DFT results

Q: What does HSE06 + SOC give for conduction electrons in MgGa2SiN4 (space group I-42m, tetragonal)?
A: The highest power factor over relaxation time (with a coefficient of at least 100 microvolt per K, 600 K) is 6.2 ×10¹⁰ W/(m K² s) and the highest power factor over relaxation time (with a coefficient of at least 100 microvolt per K, 900 K) is 13 ×10¹⁰ W/(m K² s).

Task: estimate the HSE06 + SOC result for holes in SrCaMgAs2 (space group Cmc21).
Answer: highest power factor over relaxation time (with a coefficient of at least 100 microvolt per K, 600 K) 9.0 ×10¹⁰ W/(m K² s) and highest power factor over relaxation time (with a coefficient of at least 100 microvolt per K, 900 K) 19 ×10¹⁰ W/(m K² s)

Task: estimate the HSE06 + SOC result for holes in MoN2 (space group P-6m2, hexagonal).
Answer: highest power factor over relaxation time (300 K) 3.5 ×10¹⁰ W/(m K² s), highest power factor over relaxation time (600 K) 12 ×10¹⁰ W/(m K² s) and highest power factor over relaxation time (900 K) 26 ×10¹⁰ W/(m K² s)

Q: What does HSE06 + SOC give for conduction electrons in Cs2NaTlF6 (space group Fm-3m, cubic)?
A: The highest power factor over relaxation time (300 K) is 3.4 ×10¹⁰ W/(m K² s), the highest power factor over relaxation time (600 K) is 9.0 ×10¹⁰ W/(m K² s) and the highest power factor over relaxation time (900 K) is 15 ×10¹⁰ W/(m K² s).

Task: estimate the HSE06 + SOC result for holes in GaSe (space group P-6m2, hexagonal).
Answer: highest power factor over relaxation time (300 K) 5.2 ×10¹⁰ W/(m K² s), highest power factor over relaxation time (600 K) 13 ×10¹⁰ W/(m K² s) and highest power factor over relaxation time (900 K) 21 ×10¹⁰ W/(m K² s)

Task: estimate the r2SCAN + SOC result for electrons in La2Bi2Ti3O12 (space group I4/mmm).
Answer: highest power factor over relaxation time (with a coefficient of at least 100 microvolt per K, 300 K) 3.9 ×10¹⁰ W/(m K² s) and highest power factor over relaxation time (with a coefficient of at least 100 microvolt per K, 600 K) 18 ×10¹⁰ W/(m K² s)

Task: estimate the HSE06 + SOC result for electrons in ZnGe2F6 (space group C2/c).
Answer: highest power factor over relaxation time (300 K) 25 ×10¹⁰ W/(m K² s), highest power factor over relaxation time (600 K) 40 ×10¹⁰ W/(m K² s) and highest power factor over relaxation time (900 K) 44 ×10¹⁰ W/(m K² s)

Task: estimate the HSE06 + SOC result for conduction electrons in AsSe2 (space group C2/m, monoclinic).
Answer: highest power factor over relaxation time (with a coefficient of at least 100 microvolt per K, 300 K) 5.4 ×10¹⁰ W/(m K² s) and highest power factor over relaxation time (with a coefficient of at least 100 microvolt per K, 600 K) 17 ×10¹⁰ W/(m K² s)